First-principles data

BeHgPbSe4 (beryllium mercury lead selenide) (Ama2) by r2SCAN => mass per unit volume 6.450 g/cm³, average nearest-neighbour interatomic distance 2.351 Å, cell length a 8.495 Å, lattice parameter b 8.443 Å, lattice parameter c 10.52 Å
ordered Cd0.25Zn0.75Se (P6_3mc) by r2SCAN+rVV10 => mass per unit volume 5.44 g/cm³, decomposition energy (negative if stable) 12 meV per atom, cohesive energy 2.94 eV atom⁻¹
Cs5KAsI3 (P2_1) by r2SCAN => mass per unit volume 3.74 g/cm³, decomposition energy (negative if stable) 46 meV per atom, cohesive energy 2.29 eV atom⁻¹
C15H17ClN2O (P-1) by r2SCAN+rVV10 => mass per unit volume 1.42 g/cm³